DFT results

Tl2AgPu3O12 in C2/m; r2SCAN meta-GGA; net magnetic moment 0.1 μB per atom
ScMnSe3 in Pnma; HSE06 hybrid DFT; net magnetic moment 0.8 μB per atom
Ag2CuSbSe4 in I-4; r2SCAN+rVV10; net magnetic moment 0.0 μB per atom
SrBiMnFeO6 in R3; r2SCAN+U; net magnetic moment 0.8 μB per atom
VCuSi2 in C2; r2SCAN meta-GGA (remark: the magnetic order is undecided); net magnetic moment 0.1 μB per atom
Dy3CS2 in Immm; r2SCAN meta-GGA (remark: 4f moments left out); net magnetic moment 0.0 μB per atom
Ru2Te5 in Pbcn; r2SCAN+rVV10; net magnetic moment 0.0 μB per atom
KBaBi2MnFe3O10 in Imm2; r2SCAN meta-GGA; net magnetic moment 0.0 μB per atom
LaScIr in P4/nmm; r2SCAN meta-GGA; net magnetic moment 0.0 μB per atom
Zr2Ni3 in Cmcm; r2SCAN meta-GGA; net magnetic moment 0.0 μB per atom
AuNi5 in C2/m, under 16 GPa; TM; net magnetic moment 0.5 μB per atom
Ba2Zn3 in R-3m; r2SCAN meta-GGA; net magnetic moment 0.0 μB per atom
VAg3 in I4/mmm; DFT-LDA (remark: not the ground state); net magnetic moment 0.7 μB per atom
Rb3Mn2GeBr9 in P-3m1; r2SCAN+U+rVV10; net magnetic moment 0.0 μB per atom
FeCo3N in Pm-3m, +2.4% [110] uniaxial strain; SCAN; net magnetic moment 1.6 μB per atom
FeCo3Al2 in P4/mmm; PBEsol+SOC; net magnetic moment 0.8 μB per atom
TiWC2 in P4/mmm; DFT (PBEsol); net magnetic moment 0.0 μB per atom
CrHfSbO6 in P-31c; r2SCAN+U; net magnetic moment 0.0 μB per atom
ScTi3Mo2C6 in R-3m; r2SCAN meta-GGA; net magnetic moment 0.0 μB per atom
MnRhCl6 in C2, ferromagnetic alignment; BEEF-vdW; net magnetic moment 0.5 μB per atom
half-Heusler TiCoSn; DFT-LDA; net magnetic moment 0.0 μB per atom [experiment: saturation moment per atom 0.119 μB (C1_b half-Heusler)]
CdZnGe2P4 in I-4; HSE06 hybrid DFT; net magnetic moment 0.0 μB per atom
sphalerite-type copper(I) fluoride; rVV10; net magnetic moment 0.0 μB per atom
Pb2FeTaO6 in Pmm2, +1% uniaxial strain along [001]; HSE12s (remark: not the ground state); net magnetic moment 0.5 μB per atom